Simulation summary

Ca2Au3Sn2 [R-3m, #166] was studied in r2SCAN meta-GGA, where its Im ε_inter at ħω = 3 eV equals 8.3 and its Im ε_inter at ħω = 5 eV equals 6.6.
Ru2Ni [P-3m1, #164] (+2.4% biaxial strain in the (0001) plane) was studied in TM, where its cell volume per atom equals 13 A^3/atom.
Within r2SCAN with HSE06 band edges, V in contact with InP(110) (remark: this method failed a lab check: a barrier's change between two contacts on one III–V crystal; this method failed a lab check: a barrier's change between two nitrides or other such compounds on Si or Ge) is found to have an n-type Schottky barrier of 0.28 eV and a p-type Schottky barrier of 1.05 eV.
Within SevenNet-l3i5 (machine-learned potential), NaZnAsO4 [I-4, #82] is found to have a cell volume per atom of 15 A^3/atom.
GeBr2Cl2 [F-43m, #216] was studied in r2SCAN+rVV10, where its cell volume per atom equals 32 A^3/atom.
Within r2SCAN meta-GGA, LiCa6Ni3O12 [P1, #1] is found to have a mass density of 4.17 g cm⁻³, an energy relative to competing phases of 5 meV per atom and a cohesion energy of 5.16 eV/atom.
Fe3Ir [P63/mmc] was studied in r2SCAN with spin–orbit coupling, where its magnetocrystalline anisotropy K equals 10.3 MJ/m³.
Ba3Pt4Zn4 [I-43m, #217] was studied in r2SCAN meta-GGA, where its R(450 nm) equals 48 %, its R(550 nm) equals 53 %, its R(633 nm) equals 45 % and its R(650 nm) equals 43 %.
Within r2SCAN+rVV10, Ba12FeSi3S20 [Pm, #6] is found to have an elastic constant C11 of 73.0 GPa, an elastic constant C12 of 34.2 GPa, an elastic constant C13 of 25.8 GPa, an elastic constant C22 of 96.7 GPa, an elastic constant C23 of 28.3 GPa and an elastic constant C33 of 73.4 GPa.
Within r2SCAN meta-GGA, HfRhIr [P63/mmc, #194] is found to have a Hf 5d orbital occupancy per atom of 2.9, a mean energy of the filled hafnium 5d states measured from the Fermi level of -3.27 eV, a Rh 4d orbital occupancy per atom of 8.3, a mean energy of the filled rhodium 4d states measured from the Fermi level of -2.97 eV, an Ir 5d orbital occupancy per atom of 8.0 and a mean energy of the filled iridium 5d states measured from the Fermi level of -2.96 eV.
Ta4MoIr3 [I4/mmm, #139] (on the lattice of Zr4MoIr3) was studied in rev-vdW-DF2 (remark: doubtful: a control may not isolate what it is meant to, or may not be quite as described), where its DOS near EF (about ±0.2 eV) equals 1.186 states/eV per atom.
La2YbSe4 [I-42d, #122] was studied in r2SCAN+rVV10, where its La 5d orbital occupancy per atom equals 1.8, its La 4f orbital occupancy per atom equals 0.2, its DOS-weighted average of E − E_VBM over occupied La 4f states equals -2.94 eV, its Yb 5d orbital occupancy per atom equals 1.5, its Yb 4f orbital occupancy per atom equals 13.8 and its DOS-weighted average of E − E_VBM over occupied Yb 4f states equals -0.07 eV.